Simulation summary

r2SCAN+rVV10 predicts that AcGaO3 [Cm] has a volume of the unit cell (10 atoms) of 153.8 Å³.

OFR2 predicts that InCu2Sb (indium copper antimonide) [Pmmm] has a volume of the unit cell (Z = 1) of 76.47 Å³ and a volume per atom of 19.12 Å³.

PET-OMat-S (machine-learned potential) predicts that NaYO2 (sodium yttrium oxide) [I41/amd] has a volume of the unit cell of 221.1 Å³, a number of atoms in the cell of 16 and a volume per atom of 13.82 Å³.

PET-MAD-S 1.6 (machine-learned potential) gives beta-MoB [Cmcm] a volume of the unit cell (8 atoms) of 82.51 Å³.

PBE+D3(BJ) gives CdSn3O4 (cadmium tin oxide) [Amm2] a volume of the unit cell of 275.1 Å³ and a number of atoms in the cell of 16.

DFT (r2SCAN) predicts that orthorhombic perovskite TiBaO3 has a volume of the unit cell of 130.2 Å³, a number of formula units Z of 2 and a volume per atom of 13.02 Å³.

DFT (PBEsol) gives BaCdBiF [P4/nmm] a volume of the unit cell (8 atoms) of 206.5 Å³.

DFT (PBE) gives Cs6OI4 [R-3c] a volume of the unit cell (hexagonal axes) of 3503 Å³ and a number of formula units Z of 6.

DFT (PBE) predicts that TiZr2N3 (titanium zirconium nitride) [P-3m1] has a volume of the unit cell (6 atoms) of 67.76 Å³.

DFT (PBEsol) predicts that CoNi5 [Cmmm] has a volume of the unit cell of 124.5 Å³ and a number of formula units Z of 2.

MACE-MPA-0 (machine-learned potential) predicts that Al4N2PSb [Cm] (remark: doubtful: the cells may differ in a second way, such as a distortion that only some of them made, so their differences needn't come from the stated change) has a volume of the unit cell of 264.3 Å³ and a number of atoms in the cell of 16.

DFT (PBEsol) predicts that AuIn2 [Fm-3m] has a volume of the unit cell of 280.0 Å³, a number of formula units Z of 4 and a volume per atom of 23.33 Å³.

DFT (PBEsol) predicts that AgCdN [P63/mmc] has a volume of the unit cell of 91.26 Å³ and a number of atoms in the cell of 6.

hybrid DFT (HSE06) predicts that Ca2MnO3 [P-3m1] has a volume of the unit cell of 76.53 Å³ and a number of formula units Z of 1.

DFT (r2SCAN) predicts that MgSc2S4 (magnesium scandium sulfide) [Cmmm] has a volume of the unit cell (Z = 2) of 279.3 Å³ and a volume per atom of 19.95 Å³.

r2SCAN+rVV10 predicts that In3SbS4 [P21/m] has a volume of the unit cell (Z = 2) of 423.7 Å³.